compound, symmetry, functional, result
KFe₃Cl₈, "C2/m, No. 12", r2SCAN+U+rVV10, field gradient Vzz (K) -1.74 ×10²¹ V/m²; field gradient's asymmetry (K) 0.05; quadrupole coupling size (K) 2.54 MHz; highest NQR line (K) 1.27 MHz
CsDyMnCl₆, "P312, No. 149", r2SCAN+U+rVV10, field gradient Vzz (Cs) -5.30 ×10²¹ V/m²; field gradient's asymmetry (Cs) 0.00; quadrupole coupling size (Cs) 0.439 MHz; highest NQR line (Cs) 0.094 MHz; field gradient Vzz (Mn) -0.37 ×10²¹ V/m²; field gradient's asymmetry (Mn) 0.00
Y₂PdZn₂, "C2/m, No. 12", r2SCAN meta-GGA, field gradient Vzz (Pd) 9.59 ×10²¹ V/m²; field gradient's asymmetry (Pd) 0.08; quadrupole coupling size (Pd) 153 MHz; highest NQR line (Pd) 45.9 MHz
HfRuAl, Cmcm, r2SCAN meta-GGA, field gradient Vzz (Hf) 17.8 ×10²¹ V/m²; field gradient's asymmetry (Hf) 0.24; quadrupole coupling size (Hf) 1448 MHz; highest NQR line (Hf) 309 MHz; field gradient Vzz (Ru) -3.37 ×10²¹ V/m²; field gradient's asymmetry (Ru) 0.07
RbPb3Br7, C2/m, r2SCAN+rVV10, field gradient Vzz (Rb) -4.31 ×10²¹ V/m²; field gradient's asymmetry (Rb) 0.12; quadrupole coupling size (Rb) 13.9 MHz; highest NQR line (Rb) 6.97 MHz
HfTi₄Ni, "P4/mmm, No. 123", r2SCAN meta-GGA, field gradient Vzz (Hf) -8.28 ×10²¹ V/m²; field gradient's asymmetry (Hf) 0.00; quadrupole coupling size (Hf) 675 MHz; highest NQR line (Hf) 145 MHz; field gradient Vzz (Ni) -2.41 ×10²¹ V/m²; field gradient's asymmetry (Ni) 0.00
Pd₁₄AgSn, "P4/mmm, No. 123", r2SCAN meta-GGA, field gradient Vzz (Ag) 0.25 ×10²¹ V/m²; field gradient's asymmetry (Ag) 0.00; field gradient Vzz (Sn) -1.34 ×10²¹ V/m²; field gradient's asymmetry (Sn) 0.00
MgScAlS₄, "Imma, No. 74", r2SCAN meta-GGA, field gradient Vzz (Mg) 0.54 ×10²¹ V/m²; field gradient's asymmetry (Mg) 0.39; quadrupole coupling size (Mg) 2.58 MHz; highest NQR line (Mg) 0.754 MHz; field gradient Vzz (Sc) 1.48 ×10²¹ V/m²; field gradient's asymmetry (Sc) 0.55
ScZn₃, "Cmcm, No. 63", r2SCAN meta-GGA, field gradient Vzz (Sc) 0.98 ×10²¹ V/m²; field gradient's asymmetry (Sc) 0.19; quadrupole coupling size (Sc) 5.20 MHz; highest NQR line (Sc) 1.11 MHz
Hf3Ir5B2, P4/mbm, r2SCAN meta-GGA, field gradient Vzz (B) -0.44 ×10²¹ V/m²; quadrupole coupling size (B) 0.429 MHz; highest NQR line (B) 0.215 MHz
Mg₂PSe, "Cmmm, No. 65", r2SCAN meta-GGA, field gradient Vzz (P) 10.4 ×10²¹ V/m²; field gradient's asymmetry (P) 0.34; field gradient Vzz (Se) 5.63 ×10²¹ V/m²; field gradient's asymmetry (Se) 0.85
Na4PbPd3O8, C2/m, r2SCAN meta-GGA, field gradient Vzz (Pb) 22.5 ×10²¹ V/m²; field gradient's asymmetry (Pb) 0.69
CoIr, C2/m, r2SCAN meta-GGA, field gradient Vzz (Co) -1.86 ×10²¹ V/m²; field gradient's asymmetry (Co) 0.25; quadrupole coupling size (Co) 18.9 MHz; highest NQR line (Co) 4.03 MHz
C₄H₇CdIN₂OS₂, "P2₁/c, No. 14", r2SCAN+rVV10, field gradient Vzz (I) -22.0 ×10²¹ V/m²; field gradient's asymmetry (I) 0.35; quadrupole coupling size (I) 365 MHz; highest NQR line (I) 107 MHz
HfRhGe, Pnma, r2SCAN meta-GGA, field gradient Vzz (Hf) -9.09 ×10²¹ V/m²; field gradient's asymmetry (Hf) 0.13; quadrupole coupling size (Hf) 740 MHz; highest NQR line (Hf) 158 MHz; field gradient Vzz (Rh) -3.47 ×10²¹ V/m²; field gradient's asymmetry (Rh) 0.79
ScMg₂Pd₂Zn, "Pmc2₁, No. 26", r2SCAN meta-GGA, field gradient Vzz (Sc) 1.34 ×10²¹ V/m²; field gradient's asymmetry (Sc) 0.74; quadrupole coupling size (Sc) 7.10 MHz; highest NQR line (Sc) 1.43 MHz; field gradient Vzz (Zn) 2.73 ×10²¹ V/m²; field gradient's asymmetry (Zn) 0.92